DFT results

According to r²SCAN, BMg₂NbO₆ in Pnma has an energy above hull of 1 meV/atom, a cohesive energy of 6.25 eV/atom and a density of 4.16 g/cm³.

At the r²SCAN with HSE06's shift level, amorphous Al51Hf49 oxynitride with 24% N (remark: a learned potential made the glass) shows a calculated Tauc gap of 4.120 eV and a refractive index at 633 nm of 2.069.